Simulation summary

1. rhombohedral Na4MgNp3N8 in R-3m: r²SCAN m_h (∥ ab) 16 m_e, hole effective mass along the c axis 23 m_e